We ran r2SCAN on TiTaN (space group P4/nmm) and found that its conventional cell volume is 75.96 Å³, its number of atoms in the cell is 6 and its volume per atom is 12.66 Å³.

We ran MACE-MPA-0 (machine-learned potential) on TaWCo6 (space group P-6m2) and found that its conventional cell volume is 95.36 Å³, its number of formula units Z is 1 and its volume per atom is 11.92 Å³.

We ran HSE06+D3 on Ag2HgSiSe4 (space group I-42m) and found that its conventional cell volume is 395.8 Å³ and its number of formula units Z is 2.

When cubic GaN is calculated with rMS-RPBEl, the conventional cell volume (Z = 4) is 92.09 Å³ and the volume per atom is 11.51 Å³.

We ran PBEsol on Y2ScZr3N6 (space group C2/m) and found that its conventional cell volume (24 atoms) is 298.0 Å³.

We ran LDA on InPbTe (space group R-3m) and found that its conventional cell volume (hexagonal axes, 18 atoms) is 638.4 Å³.

When Ti6Nb2CN (space group Fm-3m) is calculated with vdW-DF3-opt2, the conventional cell volume is 582.3 Å³, the number of atoms in the cell is 40 and the volume per atom is 14.56 Å³.

When Al2B3As5 (space group R3m) is calculated with PET-OMat-S (machine-learned potential), the conventional cell volume (hexagonal axes, Z = 3) is 528.2 Å³.

We ran r2SCAN on Mg2Cd3SeTe4 (space group R3m) and found that its conventional cell volume (hexagonal axes, 30 atoms) is 997.4 Å³ and its volume per atom is 33.25 Å³.

When BaCu5Au7 (space group Imm2) is calculated with r2SCAN, the conventional cell volume is 441.7 Å³ and the number of atoms in the cell is 26.

We ran r²SCAN+rVV10 on La3Fe2O7 (space group I4/mmm) and found that its conventional cell volume (Z = 2) is 309.4 Å³.

When CsIr2Pt2Ga4 (space group P4/mmm) is calculated with r²SCAN+rVV10, the conventional cell volume (Z = 1) is 179.1 Å³ and the volume per atom is 19.90 Å³.